Within DFT (r2SCAN), Sn4PtRuCa2 in Amm2, orthorhombic is found to have a unscreened plasma energy of free electrons of 3.68 eV, a least unscreened plasma energy over polarisations of 3.15 eV, a lowest plasmon of 14.57 eV, a sunlight absorbed by an opaque piece of 46 %, a daylight through a 10 nm film of 26 % and a width of hyperbolic range of 0.00 eV.
Within DFT (r2SCAN), Sr2Ag3ZnGe4 in P-4m2 is found to have a unscreened plasma energy of free electrons of 4.82 eV, a least unscreened plasma energy over polarisations of 3.38 eV, a lowest plasmon of 12.84 eV, a plasmonic quality −ε1/ε2 at 633 nm of 0.49, a sunlight absorbed by an opaque piece of 39 % and a daylight through a 10 nm film of 48 %.